{"formula": "CrPHS", "sg": "No. 160", "xc": "r²SCAN+rVV10", "cell volume (hexagonal axes, 12 atoms) [Å³]": 162.2}
{"formula": "IrRu4Ni3", "sg": "P2/m", "xc": "r2SCAN", "cell volume (8 atoms) [Å³]": 101.2, "volume per atom [Å³]": 12.65}
{"formula": "LaYAl2O6", "sg": "No. 155", "xc": "SevenNet-0 (machine-learned potential)", "cell volume (hexagonal axes, 30 atoms) [Å³]": 324.1, "volume per atom [Å³]": 10.80}
{"formula": "La3Cr2N6", "sg": "No. 139", "xc": "r2SCAN", "cell volume [Å³]": 296.6, "number of atoms in the cell": 22, "volume per atom [Å³]": 13.48}
{"formula": "Ca4LaSb4", "sg": "P6322", "xc": "r²SCAN+rVV10", "cell volume [Å³]": 553.5, "number of formula units Z": 2, "volume per atom [Å³]": 30.75}
{"formula": "AuSn2", "sg": "No. 58", "xc": "BEEF-vdW", "remark": "doubtful: it relaxed to a cell whose proportions differ from the given one's by over 8%", "cell volume (Z = 2) [Å³]": 163.3}
{"formula": "Sc3BN4", "sg": "No. 44", "xc": "HSE06", "cell volume [Å³]": 197.0, "number of formula units Z": 2}
{"formula": "Pb5SSe2Te2", "sg": "No. 44", "xc": "MACE-MPA-0 (machine-learned potential)", "cell volume [Å³]": 635.9, "number of formula units Z": 2, "volume per atom [Å³]": 31.80}
{"formula": "lanthanum dicarbide", "sg": "No. 12", "xc": "r2SCAN", "cell volume [Å³]": 188.1, "number of formula units Z": 4, "volume per atom [Å³]": 15.68}
{"formula": "Sc3InS6", "sg": "No. 15", "xc": "r²SCAN+rVV10", "cell volume [Å³]": 862.4, "number of formula units Z": 4}
{"formula": "CsNdO2", "sg": "P63/mmc", "xc": "PBE", "cell volume (Z = 2) [Å³]": 165.1}
{"formula": "AlPdNiIn", "sg": "No. 216", "xc": "BLYP", "cell volume (16 atoms) [Å³]": 257.4}
{"formula": "Ca3Ru", "sg": "No. 166", "xc": "r2SCAN", "cell volume (hexagonal axes, Z = 6) [Å³]": 862.3}
{"formula": "Cd2WNbN4", "sg": "P-6m2", "xc": "LDA", "cell volume [Å³]": 89.77, "number of atoms in the cell": 8}
{"formula": "WMoF6", "sg": "No. 13", "xc": "r2SCAN", "cell volume [Å³]": 226.7, "number of formula units Z": 2, "volume per atom [Å³]": 14.17}
{"formula": "barium molybdate", "sg": "No. 62", "xc": "r2SCAN", "cell volume [Å³]": 409.7, "number of atoms in the cell": 24}